r2SCAN+rVV10 predicts that titanium aluminide (110) covered by lead zirconate (001) (distorted by relaxation) (remark: this method missed its lab check) has a bulk static εzz of the film material (z along the film normal) of 89.1 and a bulk-crystal electronic permittivity of the film material in the film's out-of-plane direction of 5.72.